Tl₅IF₈ (I4̄) | DFT (r2SCAN) | electric field gradient V_zz at I: -215 ×10²¹ V/m² | EFG asymmetry parameter η at the I site: 0.00 | I quadrupolar coupling magnitude: 3575 MHz | highest ν_NQR(I): 1073 MHz
CsPbPO₄ (Pnma) | DFT (r2SCAN) | electric field gradient V_zz at Cs: 5.67 ×10²¹ V/m² | EFG asymmetry parameter η at the Cs site: 0.29 | Cs quadrupolar coupling magnitude: 0.470 MHz | highest ν_NQR(Cs): 0.100 MHz | electric field gradient V_zz at Pb: -16.7 ×10²¹ V/m² | EFG asymmetry parameter η at the Pb site: 0.29